DFT results

tetragonal Hg2 Mg1 (I4/mmm, no. 139) by DFT (r2SCAN) (remark: without LO-TO splitting) → maximum zone-center phonon frequency (no LO-TO splitting) 208 1/cm
Sc2HfTe4 (Cmmm) by rev-vdW-DF2 (remark: without LO-TO splitting) → maximum zone-center phonon frequency (no LO-TO splitting) 228 1/cm
Nb3Mo3PbGe (R3) by DFT-PBEsol (remark: without LO-TO splitting) → maximum zone-center phonon frequency (no LO-TO splitting) 260 1/cm
rhombohedral Al3 Ni1 Pt2 (R3m, no. 160), (11-20) plane strained biaxially by -0.5% by DFT-PBEsol (remark: without LO-TO splitting) → maximum zone-center phonon frequency (no LO-TO splitting) 327 1/cm
CaHgGe (P63mc) by PET-MAD-S 1.6 (machine-learned potential) (remark: without LO-TO splitting) → maximum zone-center phonon frequency (no LO-TO splitting) 211 1/cm
HfZrO4 (Cmmm), +1% biaxial strain in the (100) plane by DFT-PBEsol (remark: without LO-TO splitting) → maximum zone-center phonon frequency (no LO-TO splitting) 765 1/cm
orthorhombic O10 Sn2 Ti3 (Cmm2, no. 35) by DFT (r2SCAN) (remark: has imaginary modes; without LO-TO splitting) → maximum zone-center phonon frequency (no LO-TO splitting) 790 1/cm
HfZrTa6Ge4 (Amm2) by DFT-PBEsol (remark: without LO-TO splitting) → maximum zone-center phonon frequency (no LO-TO splitting) 277 1/cm